At the DD-RSH-CAM level, Si on Ga's site in Sr3Ga2O6 [I4/mmm] shows a (+1/0) level relative to the valence band maximum of 4.31 eV and a (+1/0) level's depth below the conduction band minimum of 0.02 eV.